Rb<sub>3</sub>CaAs<sub>2</sub>O<sub>8</sub> [C2/m] by r²SCAN → VB effective density of states at 300 K 3.5e+20 per cm³, E(VB) − E(VB−1) in the spin channel of the valence-band maximum 0.01 eV, energy separation between the spin-up and spin-down valence-band maxima 0.02 eV
VO2 [C2/m] by r2SCAN+U → VB effective density of states at 300 K 1e+20 per cm³, E(VB) − E(VB−1) in the spin channel of the valence-band maximum 0.22 eV, energy separation between the spin-up and spin-down valence-band maxima 1.80 eV
PuPb<sub>2</sub>Cl<sub>8</sub> [C2/m] by r2SCAN+rVV10 → VB effective density of states at 300 K 3.6e+20 per cm³, E(VB) − E(VB−1) in the spin channel of the valence-band maximum 0.12 eV, energy separation between the spin-up and spin-down valence-band maxima 0.33 eV
Cr<sub>3</sub>Sr<sub>5</sub>O<sub>12</sub>Cl [P6<sub>3</sub>] by r2SCAN+U → VB effective density of states at 300 K 1.1e+21 per cm³, E(VB) − E(VB−1) in the spin channel of the valence-band maximum 0.00 eV, energy separation between the spin-up and spin-down valence-band maxima 2.30 eV